Calculations on an O monovacancy (V_O) in C8H7KO2S in P21/c, monoclinic (4e site (0.1, 0.06, 0.66), in equilibrium with the decomposition products of the host) with r2SCAN+rVV10 with HSE06 band edges yield a formation energy with Fermi level at valence band top (charge +2) of 0.24 eV, a formation energy with Fermi level at valence band top (charge +1) of 0.56 eV, a formation energy with Fermi level at valence band top (charge 0) of 2.26 eV and a formation energy with Fermi level at valence band top (charge -1) of 5.66 eV.

Calculations on Li on Mg's site in SrMgSi in Pnma (in the growth that favours it most) with r2SCAN with HSE06 band edges yield a formation energy with Fermi level at valence band top (charge 0) of 0.13 eV and a formation energy with Fermi level at valence band top (charge -1) of 0.14 eV.

With r2SCAN with HSE06 band edges, we obtain for a Li monovacancy (V_Li) in Li2MgSi in P-43m, cubic (1a position (0, 0, 0), optimal growth conditions for forming this defect) (remark: Its formation energy is below zero at every Fermi level, so either the crystal takes up this defect in bulk, or a competing phase that would limit it isn't listed) a formation energy with Fermi level at valence band top (charge 0) of -0.38 eV and a formation energy with Fermi level at valence band top (charge -1) of -0.37 eV.

With r2SCAN with HSE06 band edges, we obtain for Cl at the O position (Cl_O) in pseudobrookite magnesium dititanate (at (0, 0.05, 0.11), Wyckoff 8f, defect E_form minimized over allowed chemical potentials) (remark: further charges may be stable) a formation energy with Fermi level at valence band top (charge +1) of -1.89 eV and a formation energy with Fermi level at valence band top (charge 0) of 2.08 eV.

With r2SCAN with HSE06 band edges, we obtain for a Sn-on-Zn antisite defect (Sn_Zn) in Zn2SnSiAs4 in I-4, tetragonal (2a position (0, 0, 0), optimal growth conditions for forming this defect) a formation energy with Fermi level at valence band top (charge +2) of -0.41 eV, a formation energy with Fermi level at valence band top (charge +1) of 0.72 eV, a formation energy with Fermi level at valence band top (charge 0) of 1.96 eV, a formation energy with Fermi level at valence band top (charge -1) of 3.54 eV and a formation energy with Fermi level at valence band top (charge -2) of 5.08 eV.

With r2SCAN+rVV10 with HSE06 band edges, we obtain for Mg at the Bi position (Mg_Bi) in Bi2S6O21 in P-1, triclinic (2i site at (0.34, 0.41, 0.72), under the growth conditions most favorable for the defect) (remark: further charges may be stable) a formation energy with Fermi level at valence band top (charge +1) of 2.28 eV, a formation energy with Fermi level at valence band top (charge 0) of 1.37 eV and a formation energy with Fermi level at valence band top (charge -1) of 3.35 eV.

Calculations on a native O interstitial (O_i) in tungsten trioxide in P21/c, monoclinic (Δμ at the growth limit of lowest defect ΔHf) with r2SCAN with HSE06 band edges yield a formation energy with Fermi level at valence band top (charge +2) of -0.24 eV, a formation energy with Fermi level at valence band top (charge +1) of 1.21 eV, a formation energy with Fermi level at valence band top (charge 0) of 2.71 eV, a formation energy with Fermi level at valence band top (charge -1) of 5.69 eV and a formation energy with Fermi level at valence band top (charge -2) of 7.85 eV.

Calculations on a H interstitial defect (H_i) in La2Pd2O5 in P42/m, tetragonal (Δμ at the growth limit of lowest defect ΔHf) with r2SCAN with HSE06 band edges yield a formation energy with Fermi level at valence band top (charge +1) of -0.07 eV, a formation energy with Fermi level at valence band top (charge 0) of 2.46 eV and a formation energy with Fermi level at valence band top (charge -1) of 4.55 eV.